[PBEsol] Si: the Si(001) surface with 2 P and 4 H added, structure 09bdff: energy difference ΔE with respect to the starting configuration = -0.36 eV